First-principles data

HSE gives Tl3TaO4 (Pmn2_1, orthorhombic) a unit-cell volume (16 atoms) of 368.2 Å³. HSE predicts that Ba2Li2STeF2 (P4mm) has a unit-cell volume of 178.0 Å³ and a number of atoms in the cell of 8. r²SCAN predicts that ordered Ba0.5Sr0.5Hf0.5Zr0.5O3 (C2/c, monoclinic) has a unit-cell volume (40 atoms) of 569.4 Å³. HSE06+D3 predicts that CH4N2Se (Pmc2_1, orthorhombic) has a unit-cell volume (32 atoms) of 384.4 Å³. GFN1-xTB (tight binding) gives zinc blende gallium arsenide (F-43m, cubic) a unit-cell volume of 192.6 Å³ and a number of formula units Z of 4. r²SCAN predicts that RbAc2CuTeS3 (Cmcm, orthorhombic) has a unit-cell volume of 1018 Å³ and a number of atoms in the cell of 32. GGA-PBE gives magnesium niobate (MgNb2O6) (P-42_1m, tetragonal) a unit-cell volume of 212.3 Å³ and a number of formula units Z of 2. r²SCAN gives YTa2Ni9 (R-3m, rhombohedral) a unit-cell volume (hexagonal axes, 36 atoms) of 460.1 Å³. GGA-PBE predicts that WTiN2 (P-3m1, trigonal) has a unit-cell volume (Z = 1) of 39.77 Å³ and a volume per atom of 9.942 Å³. r²SCAN predicts that Ca2CuAlSe4 (I-42m) has a unit-cell volume (16 atoms) of 445.1 Å³ and a volume per atom of 27.82 Å³. BLYP predicts that ordered PbBiFeZr0.5Ti0.5O6 (C2, monoclinic) (remark: not the ground state) has a unit-cell volume (40 atoms) of 617.4 Å³. PET-OMat-S (machine-learned potential) gives Ti6NbWFe4 (I4/mmm, tetragonal) a unit-cell volume of 342.4 Å³ and a number of formula units Z of 2. r²SCAN+rVV10 gives Na2SnS3·7H2O (P-1, triclinic) a unit-cell volume of 638.8 Å³ and a number of atoms in the cell of 54. HSE12s predicts that Li4ZrS4 (I-42m, tetragonal) has a unit-cell volume (Z = 2) of 394.1 Å³. PET-OMAD-S (machine-learned potential) gives PtAu (Pmmn, orthorhombic) a unit-cell volume of 63.81 Å³ and a number of formula units Z of 2. r²SCAN gives Lu2CTe (P63/mmc) a unit-cell volume (8 atoms) of 164.6 Å³.